Q: What does r²SCAN give for BaSiBO4F (Cc)?
A: The volume of the unit cell is 389.8 Å³ and the number of formula units Z is 4.

Task: estimate the r2SCAN+rVV10 result for MgIn2AlSb3Te (P1).
Answer: volume of the unit cell 264.6 Å³, number of formula units Z 1 and volume per atom 33.08 Å³

Q: What does HSE06 give for LaLuScCd3 (I4/mmm)?
A: The volume of the unit cell is 617.8 Å³ and the number of atoms in the cell is 24.

Q: What does PBE+D3(BJ) give for ScSbSeTe2 (R3m)?
A: The volume of the unit cell (hexagonal axes, 15 atoms) is 422.0 Å³ and the volume per atom is 28.13 Å³.

Q: What does PBE give for α-Zr?
A: The volume of the unit cell (2 atoms) is 46.80 Å³.

Task: estimate the PBE+D3(BJ) result for trigonal ordered MoS0.5Se1.5 (#156).
Answer: volume of the unit cell (6 atoms) 114.5 Å³ and volume per atom 19.08 Å³

Q: What does PBEsol give for tetragonal BaScGa (#129)?
A: The volume of the unit cell is 176.6 Å³, the number of formula units Z is 2 and the volume per atom is 29.43 Å³.

Q: What does r²SCAN give for tetragonal Cs2LiAgBr4 (#99)?
A: The volume of the unit cell is 278.8 Å³, the number of formula units Z is 1 and the volume per atom is 34.86 Å³.

Q: What does r2SCAN+U give for monoclinic Sr3Ga2P4 (#15)?
A: The volume of the unit cell (36 atoms) is 898.6 Å³.

Task: estimate the r²SCAN result for orthorhombic Cs2PdP2 (#63).
Answer: volume of the unit cell 644.4 Å³ and number of atoms in the cell 20

Q: What does PBE give for trigonal Cd4S3Se (#156)?
A: The volume of the unit cell is 428.3 Å³ and the number of formula units Z is 2.

Q: What does PBEsol give for orthorhombic LaAg2Si2 (#69)?
A: The volume of the unit cell is 381.8 Å³, the number of formula units Z is 4 and the volume per atom is 19.09 Å³.

Q: What does r²SCAN give for HoScRe3Os (R3m)?
A: The volume of the unit cell (hexagonal axes, 18 atoms) is 317.2 Å³.

Task: estimate the r²SCAN result for orthorhombic AlBNAs (#25).
Answer: volume of the unit cell 48.59 Å³ and number of formula units Z 1

Q: What does SOGGA give for monoclinic Ba3LaO4 (#12)?
A: The volume of the unit cell (Z = 2) is 306.1 Å³ and the volume per atom is 19.13 Å³.

Q: What does PET-OMAD-S+D3(BJ) (machine-learned potential) give for monoclinic GeSSe (#14)?
A: The volume of the unit cell (12 atoms) is 276.3 Å³.

Task: estimate the CHGNet 0.3.0 (machine-learned potential) result for monoclinic TiTaO4 (#12).
Answer: volume of the unit cell 316.3 Å³, number of formula units Z 4 and volume per atom 13.18 Å³

Q: What does HSEsol give for tetragonal TaW4Cr4 (#139)?
A: The volume of the unit cell (18 atoms) is 248.8 Å³.

Q: What does r²SCAN give for tetragonal Ca2Au2In (#127)?
A: The volume of the unit cell (Z = 2) is 243.3 Å³ and the volume per atom is 24.33 Å³.

Task: estimate the r²SCAN result for KIr2SiB (I4mm).
Answer: volume of the unit cell (10 atoms) 196.8 Å³

Task: estimate the HSE06+D3(BJ) result for C22H12Se4 (P-1).
Answer: volume of the unit cell (Z = 2) 859.9 Å³ and volume per atom 11.31 Å³

Task: estimate the PBE result for BaNiAuGa2 (P4/nmm).
Answer: volume of the unit cell 216.1 Å³, number of atoms in the cell 10 and volume per atom 21.61 Å³

Task: estimate the r2SCAN+SOC result for tetragonal BaLa2Au (#99).
Answer: volume of the unit cell 144.5 Å³ and number of formula units Z 1

Task: estimate the r²SCAN result for triclinic CoPd5Pb4Se2S2 (#2).
Answer: volume of the unit cell (Z = 1) 293.6 Å³